{"formula": "SiN0.064 glass (2.399 g/cm3)", "xc": "r2SCAN+rVV10", "remark": "a learned potential made the glass", "c_v (harmonic, 500 K) [kJ/(kg K)]": 0.834, "c_v (harmonic, 600 K) [kJ/(kg K)]": 0.857}
{"formula": "AuIn5S8", "sg": "F-43m", "case": "holes", "xc": "HSE06 + spin-orbit coupling", "max. power factor/τ (T = 300 K) [×10¹⁰ W/(m K² s)]": 28, "max. power factor/τ (T = 600 K) [×10¹⁰ W/(m K² s)]": 42, "max. power factor/τ (T = 900 K) [×10¹⁰ W/(m K² s)]": 48}